Computed values

Crystal, Space group, Functional, Result
InWO4, Cmmm, DFT (r2SCAN), cell volume 145.0 Å³; number of formula units Z 2; volume per atom 12.08 Å³
potassium trisulfide (K₂S₃), #36, WC, volume of the unit cell 524.5 Å³; number of atoms in the cell 20
Ga₃BN₄, #186, DFT (PBEsol), unit cell volume 156.2 Å³; number of formula units Z 2; volume per atom 9.765 Å³
Sb₂SSeTe, #8, rVV10, conventional cell volume 882.4 Å³; number of formula units Z 6